Formula & Space group & Theory & Remark & Result \\
\hline
CaLaMnH6 & F-43m, #216 & PBE & - & magnetic moment per formula unit 0.00 μB \\
SrCoGe2O6 & C2/m, #12 & r2SCAN+U & the magnetic order is undecided & magnetic moment 3.0 μB per formula unit \\
Pb2VMo2Se10 & P-3m1, #164 & r2SCAN+rVV10 & another spin order may be lower & magnetic moment 1.14 μB per formula unit \\
CuZrSbO5 & R3m, #160 & r2SCAN+rVV10 & the magnetic order is undecided & magnetic moment per formula unit 0.29 μB \\
Y2Sc2HfN5 & R-3m & r2SCAN & - & total magnetic moment per formula unit 0.00 μB \\
CeCoO4 & I41/a, #88 & r2SCAN+U & - & net magnetic moment 0.00 μB per formula unit \\
Ca3Pd15Sb2 & P4/mmm, #123 & r2SCAN & - & net magnetic moment 0.00 μB/formula unit \\
nickel metaborate & C2/c, #15 & r2SCAN & - & magnetic moment per formula unit 0.00 μB \\
TaGe & Pnma, #62 & r2SCAN & - & magnetic moment 0.00 μB per formula unit \\
cesium hexabromouranate(IV) & Fm-3m, #225 & HSE06 & - & total magnetic moment 2.00 μB/formula unit \\
CsSnI3 & R-3c & r2SCAN+rVV10 & - & magnetic moment 0.00 μB/formula unit \\
TiTaFeRh & F-43m, #216 & r2SCAN+rVV10 & another spin order may be lower & magnetic moment 1.58 μB per formula unit \\
DyNi2Si2 & I4/mmm, #139 & PBEsol & other calculations of this phase find no net moment & magnetic moment 4.88 μB/formula unit \\
Ag2Fe3O2F7 & P4/mmm, #123 & r2SCAN+U & - & total spin moment per formula unit 0.00 μB \\
NiI3 & R-3 & rVV10 & other calculations of this phase find no net moment & magnetic moment 1.00 μB per formula unit \\
Th2CH2 & P-3m1, #164 & r2SCAN & - & total spin moment per formula unit 0.00 μB \\